Calculated properties

HfTiN$_2$ in R-3m was studied in Eliashberg theory (on r2SCAN's linear response, with PBEsol's spin-orbit correction), where its Sommerfeld coefficient γ in r2SCAN, with any correction for spin-orbit coupling equals 6.59 mJ/(mol K²), its superconducting temperature by anisotropic Eliashberg theory in r2SCAN, with any correction for spin-orbit coupling equals 11.5 K, its electron-phonon coupling λ equals 0.799, its superconducting temperature by isotropic Eliashberg theory in r2SCAN, with any correction for spin-orbit coupling equals 10.6 K, its spread of the superconducting gap over the Fermi surface in r2SCAN, with any correction for spin-orbit coupling equals 48 % and its London penetration depth without defects in r2SCAN, with any correction for spin-orbit coupling equals 38 nm.